Computed values

orthorhombic CaPdSn2 (#63)
functional: PBEsol
cell volume: 387.0 Å³
number of atoms in the cell: 16

trigonal VMoN2 (#149)
functional: TPSS
cell volume: 112.6 Å³
number of atoms in the cell: 12
volume per atom: 9.383 Å³

trigonal CsLuS2O8 (#164)
functional: PBEsol
cell volume: 215.6 Å³
number of atoms in the cell: 12

trigonal Ba4B2O6BrCl (#156)
functional: PBEsol
cell volume: 278.3 Å³
number of formula units Z: 1
volume per atom: 19.88 Å³

B5P2As2Sb (R3m)
functional: MACE-MPA-0 (machine-learned potential)
cell volume (hexagonal axes): 415.6 Å³
number of atoms in the cell: 30
volume per atom: 13.85 Å³

PdAg3 (P63/mmc)
functional: vdW-DF2
cell volume: 153.2 Å³
number of formula units Z: 2

rhombohedral MgCN2 (#166)
functional: MACE-MPA-0 (machine-learned potential)
cell volume (hexagonal axes): 138.2 Å³
number of atoms in the cell: 12

orthorhombic Ti3Ir2NiGaSi2 (#38)
functional: r2SCAN+rVV10
cell volume: 250.9 Å³
number of formula units Z: 2
volume per atom: 13.94 Å³

wurtzite InAs
functional: PBEsol
cell volume (Z = 2): 113.0 Å³

rhombohedral Ni3Cu3In2 (#166)
functional: PBE
cell volume (hexagonal axes): 329.6 Å³
number of atoms in the cell: 24

1T-HfSe2 (P-3m1)
functional: r2SCAN+D3(BJ)
cell volume (3 atoms): 75.24 Å³
volume per atom: 25.08 Å³

tetragonal CrMo2O6 (#136)
functional: HSE06
cell volume (18 atoms): 188.6 Å³
volume per atom: 10.48 Å³

monoclinic Ti47In16Sn (#8)
functional: r²SCAN
cell volume (Z = 2): 2350 Å³

tetragonal CaScPd2 (#123)
functional: r²SCAN
cell volume (Z = 1): 78.92 Å³
volume per atom: 19.73 Å³

Mg7NiO8 (P4/mmm)
functional: r2SCAN+U
cell volume (16 atoms): 148.3 Å³

TaNb2N3 (P-6m2)
functional: LDA
cell volume: 62.30 Å³
number of formula units Z: 1

ScGaAl2As4 (P4/mmm)
functional: r²SCAN
cell volume: 152.8 Å³
number of formula units Z: 1

In3Se (I4/mmm)
functional: HSEsol
cell volume (Z = 4): 406.6 Å³
volume per atom: 25.41 Å³

face-centered cubic Pt
functional: r²SCAN
cell volume (4 atoms): 61.34 Å³

orthorhombic BaCaAg2TeSF2 (#44)
functional: r²SCAN
cell volume (32 atoms): 677.5 Å³

tetragonal BeCdSi2P4 (#82)
functional: PBE
cell volume: 306.6 Å³
number of atoms in the cell: 16

tetragonal Sr2CuO2Cl2 (#139)
functional: r²SCAN
cell volume (14 atoms): 247.5 Å³

PdSn4 (Ccce)
functional: r²SCAN
cell volume: 484.0 Å³
number of atoms in the cell: 20

LaSc2InN4 (Pmmm)
functional: PET-OMat-S (machine-learned potential)
cell volume: 110.4 Å³
number of formula units Z: 1